DFT results

Rh3B (space group Cmcm)
functional: DFT-r2SCAN
mean field temperature: 278 K
Curie Weiss temperature: 278 K

ytterbium ruthenate (space group #227)
functional: PBEsol+U
remark: without LO-TO splitting
top optical phonon: 729 cm⁻¹

thallous chromate (space group #12)
functional: r²SCAN shifted to the HSE06 gap
refractive index at long wavelengths: 2.26
electronic permittivity: 5.13
refractive index at 589 nm: 2.39
birefringence at long wavelengths: 0.083
birefringence at 589 nm: 0.123
Abbe number: 12

bismuth(III) telluride (space group #12), magnesium substituting for bismuth (MgBi), Wyckoff position 4i (0.23, 0, 0.69)
functional: DFT-HSE06
remark: further charges may be stable
transition level above valence band (+1/-1): 0.45 eV
transition level below conduction band (+1/-1): 0.09 eV

Cu2CdSnSe3S (space group Cm), at 300 K
functional: DFT-r2SCAN
median free path (heat carriers): 220 nm
median speed (heat carriers): 2.1 km/s
median lifetime (heat carriers): 87 ps

Sr2MnAs2 (space group #72)
functional: DFT-r2SCAN
net moment: 0.00 μB per atom

HgGa2Se3S (space group #1)
functional: r²SCAN+rVV10
mean electron mass: 0.17 electron masses

Ga6Si5 (space group #167)
functional: DFT-r2SCAN
volume: 18.9 Å³ per atom

GePbS4 (space group I-4)
functional: DFT-PBEsol
shear modulus (Hill average): 7.91 GPa
Young's modulus (Hill average): 19.86 GPa
elastic constant C11: 24.34 GPa
elastic constant C12: 1.39 GPa
elastic constant C13: 17.85 GPa

CaSi2 (space group I41/amd)
functional: DFT-r2SCAN
remark: metallic, and in good metals electrons carry most of the heat
bulk over shear modulus: 1.52
longitudinal sound speed: 6.89 km/s
transverse sound speed: 4.07 km/s
mean sound speed: 4.51 km/s
Debye temperature: 491 K
minimum lattice thermal conductivity: 1.1 W/(m K)

non-crystalline Ti0.44Si0.29Ta0.27O2.135
functional: r²SCAN+rVV10
remark: a learned potential made the glass
density: 4.541 g/cm³
Young's modulus: 88.909 GPa
mean coordination of the cations: 4.984
mean bond length: 1.845 Å
formation energy: -3.102 eV/atom

PtGe2Te2Se2 (space group #12), mobile electrons
functional: r²SCAN + spin-orbit coupling
remark: The undoped crystal's own electrons and holes change the coefficient by 10 μV/K or more up to 10¹⁸ per cm³ at 300 K, up to 10¹⁹ at 600 K and up to 10²⁰ at 900 K, and the second set's often at heavier doping and lower temperature too. Those values hang on the gap, and on giving electrons and holes the same relaxation time. r2SCAN usually makes a gap too narrow. HSE06 gives these bands a gap of 0.40 eV
highest power factor over relaxation time (with a coefficient of at least 100 microvolt per K, 300 K): 10 ×10¹⁰ W/(m K² s)

TiGeO3 (space group #148)
functional: DFT-r2SCAN
calculated band gap: 1.28 eV

Ca3HfZr2N6 (space group C2/m), C on N's site, site 4i at 0.17 0 0.06
functional: r²SCAN with HSE06 band edges
remark: further charges may be stable
emission width at 300 K (electron capture at charge 0): 0.40 eV

ordered NiSn0.5Ge0.5 (space group #57)
functional: DFT-r2SCAN
width of hyperbolic range: 0.11 eV
mean interband ε2 from 800 to 2500 nm: 28

SnB2VO6 (space group #148)
functional: DFT-HSE06
largest spin moment on one atom: 0.998 μB

C7H4F2O2 (space group #14)
functional: r²SCAN+rVV10
energy above hull: 263 meV/atom
cohesive energy: 5.28 eV/atom
density: 1.77 g/cm³

La3Ir2Ga4 (space group #12)
functional: DFT-r2SCAN
absorption of a small sphere in water (400 to 700 nm): 18 μm²/μm³
absorption of a small sphere in water (700 to 1350 nm): 5.1 μm²/μm³

Nb3SnO8 (space group #3)
functional: PET-OMat-S (machine-learned potential)
volume: 13.3 Å³ per atom

AgBi2 (space group C2/m)
functional: r²SCAN+rVV10
interband ε2 (3 eV): 5.6
interband ε2 (5 eV): 8.2

wurtzite BeS (space group P63mc)
functional: DFT-HSE06
calculated least direct gap: 6.22 eV
calculated band gap with spin-orbit coupling: 4.62 eV
lab value: BeS (F-43m): band gap 5.5 eV

GaAl2As2Sb (space group Imm2), (010) surface, 18.5 Å film
functional: DFT-HSE06
surface energy: 0.82 J/m²

cubic Ca(111)/L12 ThRh3(111)
functional: r²SCAN+rVV10
work of separation: 2.41 J/m²
shortest distance across: 2.64 Å
contact potential: -0.733 eV

NbSeF2 (space group #71)
functional: r²SCAN+rVV10
calculated band gap: 0.36 eV

Al2SnO4 (space group Ama2), electrons
functional: r²SCAN + spin-orbit coupling
Seebeck coefficient at 900 K (doping 1e+18 per cm³): -721 μV/K
Seebeck coefficient at 900 K (doping 1e+19 per cm³): -522 μV/K
Seebeck coefficient at 900 K (doping 1e+20 per cm³): -325 μV/K
Seebeck coefficient at 900 K (doping 1e+21 per cm³): -135 μV/K

hexagonal AlN(11-20)/rhombohedral KDyS2(10-14)
functional: r²SCAN+rVV10
work of separation: 0.875 J/m²
shortest distance across: 2.33 Å
interface dipole: 0.831 eV

Ba2Au3Zn4Sn (space group #115)
functional: DFT-r2SCAN
shear modulus: 16.3 GPa
Young's modulus: 45.0 GPa
Poisson ratio: 0.38
density: 8.91 g/cm³
hydrostatic bulk modulus: 61.6 GPa
universal anisotropy index: 1.1

CsVOF3 (space group #55), for T = 300 K
functional: r²SCAN+U
lattice thermal conductivity within one 100 nm grain (a): 0.60 W/(m K)
lattice thermal conductivity within one 100 nm grain (b): 0.47 W/(m K)

ScPS2 (space group #15)
functional: DFT-PBEsol
lowest optical phonon at the zone centre (negative if imaginary): -165.2 cm⁻¹

Ag2CdSiSeS3 (space group #8), neutral sulfur vacancy (VS), 2a site (0.87, 0, 0.7), S-rich conditions
functional: DFT-r2SCAN
unrelaxed formation energy: 3.49 eV
change of net moment: 0.0 μB

MgNi4Si6 (space group #121)
functional: DFT-r2SCAN
absorption of a small sphere in water (400 to 700 nm): 13 μm²/μm³
absorption of a small sphere in water (700 to 1350 nm): 6.5 μm²/μm³

Re4Fe2PtPd3 (space group P4mm)
functional: PET-OMat-S (machine-learned potential)
energy of formation: 0.27 eV per atom